- orthorhombic Rb2PdS2 (Immm, No. 71), on the lattice of K2PdS2: PBEsol static dielectric constant ε0 8
- Zn2ZrF8 (C2/m): PBEsol static dielectric constant ε0 11
- TiBr3 (P-1): r2SCAN+U+rVV10 and HSE06 static dielectric constant ε0 7
- rhombohedral Na3WO3F3 (R3, No. 146): r2SCAN+D3(BJ) static dielectric constant ε0 6
- Cs2LiIrCl6 (P-3m1): PBEsol static dielectric constant ε0 7
- rhombohedral MgZn2Sc2O6 (R3m, No. 160): PBEsol static dielectric constant ε0 15
- monoclinic KH2N (P2_1/m, No. 11): PBEsol static dielectric constant ε0 13
- rhombohedral CaSc2HfO6 (R3, No. 146): r2SCAN static dielectric constant ε0 17